Calculated properties

Sc2RuIr (P4/mmm)
functional: OFR2
unit cell volume (Z = 1): 64.77 Å³

orthorhombic LaNiIn₂ (Cmmm)
functional: PET-OMat-S (machine-learned potential)
unit cell volume: 385.0 Å³
number of atoms in the cell: 16

monoclinic NaAgAl₂S₂Te₂ (C2)
functional: PBEsol
unit cell volume: 408.2 Å³
number of formula units Z: 2

hexagonal Mg₂Ga (P6̄2c)
functional: PBEsol
unit cell volume: 354.1 Å³
number of formula units Z: 6
volume per atom: 19.67 Å³

NaLiCO3 (C2/m)
functional: PBE
unit cell volume: 275.0 Å³
number of formula units Z: 4
volume per atom: 11.46 Å³

tetragonal Nb₂VB₂ (P4/mbm)
functional: r2SCAN
unit cell volume (10 atoms): 117.6 Å³

trigonal SrBeSbH (P3m1)
functional: PBEsol
unit cell volume: 73.50 Å³
number of atoms in the cell: 4
volume per atom: 18.38 Å³

InGaN2 (R-3m)
functional: GFN1-xTB (tight binding)
unit cell volume (hexagonal axes): 151.0 Å³
number of formula units Z: 3

B2 LaIn
functional: PET-OMAD-S (machine-learned potential)
unit cell volume: 58.56 Å³
number of atoms in the cell: 2

orthorhombic LaNbO₄ (lanthanum niobate) (Cmmm)
functional: SCAN
unit cell volume (Z = 2): 175.9 Å³

tetragonal Ag₂GaTe₂I (I4̄m2)
functional: HSE06
unit cell volume (12 atoms): 390.1 Å³

hexagonal Ti₃Sn
functional: LDA
unit cell volume (Z = 2): 135.2 Å³

LuScCl3 (C2/m)
functional: HSEsol
unit cell volume: 490.8 Å³
number of formula units Z: 4

cubic Nb₆TiPt (Pm3̄)
functional: PET-OMat-S (machine-learned potential)
unit cell volume: 143.2 Å³
number of atoms in the cell: 8

monoclinic MgInS₂I (P2/m)
functional: PBE+D3(BJ)
unit cell volume: 132.6 Å³
number of formula units Z: 1

tetragonal GeSb₂Te₄ (GST124) (I4̄m2)
functional: PBEsol
unit cell volume: 430.4 Å³
number of formula units Z: 2